Computed values

Rb2MnP2S6 (space group P21/c) / r2SCAN+rVV10 / square root of the a-axis mean-square displacement of P at 298 K 0.103 Å / √⟨u_b²⟩ of P at 298 K 0.123 Å / square root of the c-axis mean-square displacement (MSD) of P at 298 K 0.120 Å / square root of the a-axis mean-square displacement of S at 298 K 0.123 Å / √⟨u_b²⟩ of S at 298 K 0.154 Å / square root of the c-axis mean-square displacement (MSD) of S at 298 K 0.149 Å
Gd2VO4(AsO4) (space group I-4m2) / r2SCAN / square root of the c-axis mean-square displacement (MSD) of O at 298 K 0.085 Å / rms vibrational amplitude of oxygen in a direction perpendicular to c at 298 K 0.101 Å
scheelite-type calcium molybdate / r2SCAN / square root of the c-axis mean-square displacement (MSD) of Ca at 298 K 0.084 Å / rms vibrational amplitude of calcium in a direction perpendicular to c at 298 K 0.086 Å / square root of the c-axis mean-square displacement (MSD) of Mo at 298 K 0.085 Å / rms vibrational amplitude of molybdenum in a direction perpendicular to c at 298 K 0.070 Å / square root of the c-axis mean-square displacement (MSD) of O at 298 K 0.098 Å / rms vibrational amplitude of oxygen in a direction perpendicular to c at 298 K 0.096 Å
SrMg14VO16 (space group Pmmm) / r2SCAN+U / square root of the a-axis mean-square displacement of Sr at 298 K 0.050 Å / √⟨u_b²⟩ of Sr at 298 K 0.078 Å / square root of the c-axis mean-square displacement (MSD) of Sr at 298 K 0.069 Å / square root of the a-axis mean-square displacement of Mg at 298 K 0.072 Å / √⟨u_b²⟩ of Mg at 298 K 0.068 Å / square root of the c-axis mean-square displacement (MSD) of Mg at 298 K 0.071 Å
CuCo3Sn2S8 (space group Imm2) / r2SCAN / square root of the a-axis mean-square displacement of Sn at 298 K 0.085 Å / √⟨u_b²⟩ of Sn at 298 K 0.075 Å / square root of the c-axis mean-square displacement (MSD) of Sn at 298 K 0.078 Å / square root of the a-axis mean-square displacement of S at 298 K 0.077 Å / √⟨u_b²⟩ of S at 298 K 0.080 Å / square root of the c-axis mean-square displacement (MSD) of S at 298 K 0.076 Å
ordered Cs0.25Na0.75Li3GeO4 (space group I4/m) / r2SCAN / square root of the c-axis mean-square displacement (MSD) of Ge at 298 K 0.075 Å / rms vibrational amplitude of germanium in a direction perpendicular to c at 298 K 0.074 Å / square root of the c-axis mean-square displacement (MSD) of O at 298 K 0.094 Å / rms vibrational amplitude of oxygen in a direction perpendicular to c at 298 K 0.103 Å
Y3Ni4B4C3 (space group I4/mmm) / r2SCAN / square root of the c-axis mean-square displacement (MSD) of Y at 298 K 0.069 Å / rms vibrational amplitude of yttrium in a direction perpendicular to c at 298 K 0.058 Å / square root of the c-axis mean-square displacement (MSD) of Ni at 298 K 0.065 Å / rms vibrational amplitude of nickel in a direction perpendicular to c at 298 K 0.063 Å / square root of the c-axis mean-square displacement (MSD) of B at 298 K 0.073 Å / rms vibrational amplitude of boron in a direction perpendicular to c at 298 K 0.076 Å
AgZnInF6 (space group P-31c) / r2SCAN / square root of the c-axis mean-square displacement (MSD) of F at 298 K 0.164 Å / rms vibrational amplitude of fluorine in a direction perpendicular to c at 298 K 0.144 Å